DFT results

formula, symmetry, case, method, result, experiment
hexagonal ZnZr6As2, #189, -, r²SCAN, absorptive part of the interband relative permittivity at 0.5 eV 46; absorptive part of the interband relative permittivity at 0.75 eV 21; absorptive part of the interband relative permittivity at 1 eV 23; absorptive part of the interband relative permittivity at 1.25 eV 29; absorptive part of the interband relative permittivity at 1.5 eV 31; absorptive part of the interband relative permittivity at 2 eV 23, -
tetragonal RhVHf2, #123, -, r²SCAN, fractional change in magnetic moment per fractional change in volume 1.54; hydrostatic bulk modulus 144 GPa, -
Ti3VPd12, P4/mmm, -, r²SCAN, minimum Ti–Pd interatomic distance 2.71 Å; shortest Pd–Pd distance 2.75 Å; minimum V–Pd interatomic distance 2.75 Å, -
triclinic PtNi3La4O10, #2, under biaxial strain of -1% in the (001) plane, HSEsol, magnetic moment per atom 0.22 μB per atom, -
delafossite FeCuO2, -, -, r²SCANh, calculated min. direct gap 1.70 eV; ρ 5.56 g/cm^3; energy above the lowest-energy combination of other phases 16 meV per atom, "density 5.41 g/cm³ (delafossite, natural mineral)"
orthorhombic InPrO3, #62, "iron atom occupying an indium lattice site (Fe_{In}), under the most favorable growth conditions for the defect", r²SCAN with HSE06 band edges, defect formation energy at mid-gap 0.49 eV, -
hexagonal AlMnLa3Se7, #173, -, r²SCAN with spin–orbit coupling, magnetocrystalline anisotropy energy per unit volume -0.070 MJ/m³; magneto-crystalline anisotropy energy E_MCA -0.13 meV per magnetic atom, -
orthorhombic Sn2SrTe3, #71, -, r²SCAN+rVV10, E_hull 41 meV per atom; atomisation energy per atom 3.56 eV per atom; ρ 5.80 g/cm^3; ΔE_f with SOC -0.816 eV per atom, -
KBaMnCl5, C2/c, -, r²SCAN+U+rVV10, K 3p orbital occupancy per atom 6.0; VBM-referenced center of mass of the occupied K 3p partial DOS -11.69 eV; Ba 5p orbital occupancy per atom 6.0; VBM-referenced center of mass of the occupied Ba 5p partial DOS -10.73 eV; Mn 3d orbital occupancy per atom 5.2; VBM-referenced center of mass of the occupied Mn 3d partial DOS -2.25 eV, -
HfNBr on SnSb2Te4, -, -, HSE06 with r²SCAN's spin-orbit shift, calculated bandgap of SnSb2Te4 0.585 eV; calculated bandgap of HfNBr 2.97 eV, -
tetragonal Zn2PSe4, #121, -, PBEsol, calculated energy band gap 0.00 eV, -
Sc2S3, C2/c, -, r²SCAN+rVV10, calculated min. direct gap 1.39 eV, Sc2S3 (Fddd): band gap 2.8 eV